DFT (r2SCAN) gives Na₂HI in P4/nmm a calculated least direct gap with spin-orbit coupling of 4.60 eV.
DFT (r2SCAN) predicts that Ba2Pt3O8 in C2/m has a calculated least direct gap with spin-orbit coupling of 1.30 eV.
r2SCAN+rVV10 gives beta-thallium tellurite a calculated least direct gap with spin-orbit coupling of 2.51 eV.
DFT (r2SCAN) gives Cs₂ThW₃O₁₂ (cesium thorium tungsten oxide) in R3̄m a calculated least direct gap with spin-orbit coupling of 2.22 eV.